Q: What does DFT-r2SCAN give for YZrF$_7$ [P2$_1$] (remark: signs depend on the cell's orientation)?
A: The linear electro-optic coefficient r$_{63}$ is -0.03 pm/V and the linear electro-optic coefficient r$_{61}$ is 0.01 pm/V.

Task: estimate the r2SCAN and r2SCAN+rVV10 result for MgGaAlTe$_4$ [I$\bar{4}$] (remark: signs depend on the cell's orientation).
Answer: linear electro-optic coefficient r$_{41}$ -4.69 pm/V, linear electro-optic coefficient r$_{63}$ -4.11 pm/V, linear electro-optic coefficient r$_{13}$ 1.07 pm/V and linear electro-optic coefficient r$_{51}$ 0.92 pm/V